PBEsol+DMFT predicts that Ti2WFe3 (space group P4/mmm) has a γ of 42.714 mJ/(mol K²).
PET-OMAD-S (machine-learned potential) gives YAl (space group Pm3̄m) an α_V/3 (300 K) of 13.36 ppm/K, a heat-capacity-weighted average of the mode Grüneisen parameters at room temperature of 1.418, a C_p at room temperature of 47.44 J/(mol K) and a S at 298.15 K of 66.04 J/(mol K).
PBEsol+DMFT predicts that Ni₃Se (space group Cmcm) (lattice fixed to that of Pd₃Se) has a γ of 125.08 mJ/(mol K²).
r2SCAN, harmonic gives Be2B2O5 (space group P21) a ratio of the frequencies just above and just below the lowest phonon gap in r2SCAN (1 for a gapless spectrum) of 1, a phonon zero-point energy computed with the r2SCAN functional of 127.4 meV atom⁻¹ and a lattice vibrational entropy (r2SCAN, T = 298 K) of 59.4 J/(mol K).